DFT results

amorphous CH (atomic ratio C:H = 51:49, 2.168 g/cc); r2SCAN with HSE06's shift (remark: a learned potential made the glass; this method failed a lab check: refractive index); n at 633 nm 2.224
amorphous In₀.₇₉Ga₀.₁₆Hf₀.₀₅Ox; r2SCAN with HSE06's shift (remark: a learned potential made the glass); n at 633 nm 2.086
amorphous SnGaInOx (Sn:Ga:In = 38:32:30); r2SCAN with HSE06's shift (remark: a learned potential made the glass); n at 633 nm 2.034